Simulation summary

Calculations on non-crystalline Ge–Te–Se (27 at.% Ge, 56 at.% Te and 17 at.% Se) with r²SCAN with HSE06's shift (remark: a learned potential made the glass) yield a refractive index at 1550 nm of 3.821.

Calculations on amorphous Ge14Sb5Te81 with r²SCAN with HSE06's shift (remark: a learned potential made the glass) yield a refractive index at 1550 nm of 4.666.

With r²SCAN with HSE06's shift, we obtain for non-crystalline Ge–Se–S (13 at.% Ge, 57 at.% Se and 30 at.% S) (remark: a learned potential made the glass) a refractive index at 1550 nm of 2.360.

Calculations on non-crystalline Ge–Sb–Se (37 at.% Ge, 24 at.% Sb and 39 at.% Se) with r²SCAN with HSE06's shift (remark: a learned potential made the glass) yield a refractive index at 1550 nm of 4.432.